C₄H₁₂Ge (Pnma)
functional: r²SCAN+D3(BJ)
hole effective mass m_h* harmonically averaged over directions: 2.281 mₑ

SiP₂O₆F₂ (P-3), under biaxial strain of -0.75% in the (0001) plane
functional: r²SCAN+D3(BJ)
remark: doubtful
hole effective mass m_h* harmonically averaged over directions: 2.697 mₑ

molybdenum(IV) selenide (MoSe₂) (P-6m2), under 1 GPa
functional: LDA
hole effective mass m_h* harmonically averaged over directions: 1.192 mₑ
experiment: MoSe2 (phase not stated): hole mass = 0.75 m_e (monolayer, spin-resolved, heavier of two spin-split valence bands)

C19H14F6N2 (P-1), at 1.5 GPa
functional: r²SCAN+rVV10
remark: doubtful
hole effective mass m_h* harmonically averaged over directions: 3.436 mₑ

digallium pentatelluride (Ga₂Te₅) (C2/m)
functional: r²SCAN+D3(BJ)
hole effective mass m_h* harmonically averaged over directions: 0.296 mₑ
Voigt–Reuss–Hill shear modulus: 13.71 GPa
polycrystalline Young's modulus (Hill): 33.52 GPa
Hill-averaged Poisson ratio: 0.223

BaSrMgGa₂P₄ (Cm)
functional: r2SCAN
remark: doubtful
hole effective mass m_h* harmonically averaged over directions: 0.577 mₑ

Ca₆HfS₈ (Fm-3m)
functional: MVS
hole effective mass m_h* harmonically averaged over directions: 0.694 mₑ

YSc₂In₂N₅ (Cm)
functional: r2SCAN
hole effective mass m_h* harmonically averaged over directions: 0.560 mₑ

RbInO₂ (R3m)
functional: r2SCAN
remark: doubtful
hole effective mass m_h* harmonically averaged over directions: 1.888 mₑ

rubidium tetrachloroaurate(III) (RbAuCl₄) (P2₁/c), at the lattice parameters of KAuCl₄
functional: optB88-vdW
remark: doubtful
hole effective mass m_h* harmonically averaged over directions: 2.699 mₑ

borane trimethylamine complex (C₃H₁₂BN) (R3m), under 3 GPa
functional: PBEsol+D3(BJ)+SOC
hole effective mass m_h* harmonically averaged over directions: 2.270 mₑ

MgYScHfO₆ (R3)
functional: vdW-DF2
remark: doubtful
hole effective mass m_h* harmonically averaged over directions: 2.954 mₑ

Mg2AgAlTe4 (I-42m)
functional: r2SCAN
hole effective mass m_h* harmonically averaged over directions: 0.499 mₑ

MgHgGe₂P₄ (I-4)
functional: r2SCAN
hole effective mass m_h* harmonically averaged over directions: 0.275 mₑ
median energy of optical transitions: 3.971 eV

SrCaB4C4 (P4/mcc)
functional: MVS
remark: doubtful
hole effective mass m_h* harmonically averaged over directions: 0.708 mₑ

In₂Ga₃AlAs₆ (C222)
functional: PBEsol
remark: doubtful: the gap is so narrow that the bands may be inverted
hole effective mass m_h* harmonically averaged over directions: 0.054 mₑ

Ga₃Al₂As₄Sb (Cm)
functional: PBEsol
hole effective mass m_h* harmonically averaged over directions: 0.126 mₑ

Be₂Mg₂SeTe₃ (P-4m2)
functional: mBJ
remark: doubtful
hole effective mass m_h* harmonically averaged over directions: 0.530 mₑ

YLuGa2Te6 (Cm)
functional: HSE06+D3(BJ)
hole effective mass m_h* harmonically averaged over directions: 0.299 mₑ
Voigt–Reuss–Hill shear modulus: 16.07 GPa
polycrystalline Young's modulus (Hill): 41.30 GPa
Γ-point frequency of the computational cell's topmost phonon branch: 234.9 1/cm
LuGaTe₃–YGaTe₃ mixing energy (Cmc21 endmembers as reference): 0.247 meV/atom
Hill-averaged Poisson ratio: 0.285